Li4Gd3Pb4 (Immm)
functional: r2SCAN
worst-axis resistivity scaling figure of merit ρ_0 × λ: 72.0 ×10⁻¹⁶ Ω m²

HfPt2Au (Pmmn)
functional: r2SCAN
worst-axis resistivity scaling figure of merit ρ_0 × λ: 20.1 ×10⁻¹⁶ Ω m²

Sc3Co7Zn2 (No. 166)
functional: r2SCAN
worst-axis resistivity scaling figure of merit ρ_0 × λ: 16.4 ×10⁻¹⁶ Ω m²
spin polarization P of the electric current: 46 %

Ti2ON (No. 123)
functional: r2SCAN
worst-axis resistivity scaling figure of merit ρ_0 × λ: 6.80 ×10⁻¹⁶ Ω m²

La3NiGa5 (No. 189)
functional: r2SCAN
worst-axis resistivity scaling figure of merit ρ_0 × λ: 30.5 ×10⁻¹⁶ Ω m²

LaCoCuGa2 (No. 129)
functional: r2SCAN
worst-axis resistivity scaling figure of merit ρ_0 × λ: 132 ×10⁻¹⁶ Ω m²

Au5Zn4 (No. 193)
functional: r2SCAN
worst-axis resistivity scaling figure of merit ρ_0 × λ: 14.4 ×10⁻¹⁶ Ω m²

Sc3Co8Sn (No. 156)
functional: r2SCAN
worst-axis resistivity scaling figure of merit ρ_0 × λ: 21.4 ×10⁻¹⁶ Ω m²
spin polarization P of the electric current: -8 %

Sc6CrS8 (No. 139)
functional: r2SCAN
worst-axis resistivity scaling figure of merit ρ_0 × λ: 18.9 ×10⁻¹⁶ Ω m²
spin polarization P of the electric current: -8 %

CrNiAs (No. 189)
functional: r2SCAN
worst-axis resistivity scaling figure of merit ρ_0 × λ: 38.4 ×10⁻¹⁶ Ω m²
spin polarization P of the electric current: 16 %

LuNiGe2 (Immm)
functional: r2SCAN
worst-axis resistivity scaling figure of merit ρ_0 × λ: 29.7 ×10⁻¹⁶ Ω m²

Zr4NiAu (No. 124)
functional: r2SCAN
worst-axis resistivity scaling figure of merit ρ_0 × λ: 25.2 ×10⁻¹⁶ Ω m²